Simulation summary

Sr₂DyRuO₆ in P2₁/c, no. 14 by r²SCAN and HSE06 => frequency of the most intense IR-active phonon 521 cm⁻¹, infrared intensity IIR of the strongest IR-active phonon 2161 km/mol, total IR intensity 12439 km/mol, largest ωLO among the polar modes 731 cm⁻¹
Al₃BNP₃ in Cm, no. 8, at a pressure of 6 GPa by HSE06 => lowest zone-centre optic mode frequency (negative when imaginary) 104.2 cm⁻¹
Ba₂Ag₃Ga₅ in P4̄m2, no. 115 by r2SCAN => Bader volume averaged over Ba sites 26.6 Å3, Bader volume averaged over Ag sites 23.6 Å3, Bader volume averaged over Ga sites 21.7 Å3
BaMgAuSiGe in C222₁, no. 20 by MS2 (remark: doubtful: it includes the strain energy of another functional's geometry) => E_mix (ref. BaMgAuSi₂ and BaMgAuGe₂, both I4̄m2) 6.564 meV/atom